DFT results

Calculations on Bi2PN in P-1, #2 with r2SCAN+rVV10 yield a unit cell volume (Z = 12) of 1181 Å³. Calculations on the Pd-Pt compound Pd5Pt4 in C2/m, #12 with PBEsol yield a cell volume (18 atoms) of 264.7 Å³. With SevenNet-l3i5 (machine-learned potential), we obtain for Ba3HfPb2O9 in Amm2 a volume of the unit cell of 478.4 Å³ and a number of formula units Z of 2. With PET-OMAD-S (machine-learned potential), we obtain for ordered Sn0.5Ge0.25Si0.25N in Pmc2_1, #26 a unit cell volume (16 atoms) of 211.3 Å³. With r2SCAN, we obtain for Pb5HgSe6 in C2/m a unit cell volume (24 atoms) of 684.9 Å³ and a volume per atom of 28.54 Å³. With SevenNet-l3i5 (machine-learned potential), we obtain for B2PSb in P3m1, #156 a volume of the unit cell (4 atoms) of 58.19 Å³ and a volume per atom of 14.55 Å³. With PBEsol, we obtain for the Zr-Fe-Co-Ga compound Zr3Fe2CoGa3 in P-6, #174 a unit-cell volume of 135.8 Å³ and a number of atoms in the cell of 9. With r2SCAN, we obtain for gold zinc arsenide (AuZnAs) in F-43m, #216 a cell volume (12 atoms) of 230.1 Å³ and a volume per atom of 19.18 Å³. With r2SCAN, we obtain for titanium ruthenium iridium oxide (TiRuIr2O8) in Imm2, #44 a unit cell volume of 253.5 Å³, a number of atoms in the cell of 24 and a volume per atom of 10.56 Å³. With PBEsol, we obtain for HgCu2SiSSe3 in Cm, #8 a conventional cell volume of 338.8 Å³ and a number of atoms in the cell of 16. With r2SCAN, we obtain for barium scandium telluride (Ba2Sc2Te5) in C2/m, #12 a conventional cell volume (18 atoms) of 625.1 Å³. With r2SCAN+rVV10, we obtain for Ce3Au6Sn5 in Pmmn a unit cell volume of 641.2 Å³ and a number of atoms in the cell of 28.